First-principles data

| Crystal | Symmetry | Theory | Result |
|---|---|---|---|
| CuAsSe | Pnma | r2SCAN | E_surf for the lowest-energy termination of the most easily formed face 0.37 J m-2 |
| AgSbTe | No. 12 | r2SCAN+rVV10 | E_surf for the lowest-energy termination of the most easily formed face 0.29 J m-2; work function of the most stable termination of the lowest-energy surface 4.49 eV |
| YBa2O3 | No. 164 | r2SCAN+rVV10 | E_surf for the lowest-energy termination of the most easily formed face 0.51 J m-2; work function of the most stable termination of the lowest-energy surface 2.55 eV |